DFT results

[DFT-r2SCAN] Sr3TaO5 (space group R-3): density = 5.93 g/cm³, energy above competing phases = 61 meV/atom, cohesive energy = 6.12 eV/atom
[r2SCAN+U] Ca8La8Co7RhNb8O48 (space group P1): density = 5.76 g/cm³, energy above competing phases = 15 meV/atom
[DFT-r2SCAN] MgBe3Se4 (space group P-4m2): density = 3.96 g/cm³, energy above competing phases = 50 meV/atom, cohesive energy = 3.93 eV/atom
[r2SCAN+rVV10] amorphous Si oxynitride with 25% N (remark: a learned potential made the glass; the cells have voids): density = 2.40 g/cm³
[r2SCAN+U] PbCu7W8O32 (space group C2): density = 8.10 g/cm³, energy above competing phases = 56 meV/atom
[DFT-r2SCAN] NaBa2Al2H11 (space group I4/mmm): density = 2.72 g/cm³, energy above competing phases = 26 meV/atom, cohesive energy = 2.77 eV/atom
[DFT-r2SCAN] CdZn2Se3 (space group Imm2): density = 5.401 g/cm³, mean distance to the nearest neighbour = 2.483 Å, lattice constant a = 4.094 Å, lattice constant b = 12.34 Å, lattice constant c = 5.844 Å, mean distance from the Se site to its 4 nearest neighbours = 2.522 Å
[DFT-r2SCAN] amorphous Co73Zr15Ni12 (remark: a learned potential made the glass; some cells are partly ordered): density = 8.46 g/cm³